TaRu₃ [Pm3̄m, #221]; DFT (PBEsol); unit-cell volume: 57.31 Å³; number of formula units Z: 1
Sr₂Ca₃Ni₂ [C2/m, #12]; hybrid DFT (HSE06); conventional cell volume (Z = 2): 455.1 Å³
In₄GeS₃ [I4/mmm, #139]; N12; unit-cell volume (Z = 2): 346.8 Å³
K₃CdCl₅ [I4/mcm, #140]; r2SCAN+rVV10; cell volume V: 1003 Å³; number of atoms in the cell: 36
KMgCoH₆ [C2/m, #12]; DFT (PBE); volume of the unit cell (18 atoms): 248.4 Å³
Au; DFT (PBE); unit cell volume: 71.64 Å³; number of atoms in the cell: 4; volume per atom: 17.91 Å³
Cs₂PdH₆ [Fm3̄m, #225]; LAK; conventional cell volume (Z = 4): 733.8 Å³
Pt₂SSe₃ [P3m1, #156]; PBE+D3(BJ); volume of the conventional unit cell: 114.3 Å³; number of formula units Z: 1
CdPO₂Cl [P2₁/m, #11]; DFT (PBEsol); unit cell volume: 160.1 Å³; number of atoms in the cell: 10
calcite (CaCO₃); rVV10; unit-cell volume (hexagonal axes): 371.1 Å³; number of atoms in the cell: 30; volume per atom: 12.37 Å³
SiGe [Imm2, #44]; GFN1-xTB (tight binding); cell volume V: 369.3 Å³; number of atoms in the cell: 16
TiCoNi₂Sb₄ [P2/m, #10]; r2SCAN+rVV10; unit cell volume (Z = 1): 144.8 Å³; volume per atom: 18.10 Å³